Pb2SSe2Sn [Imm2, #44] by TM -> volume of the unit cell (Z = 2) 325.4 Å³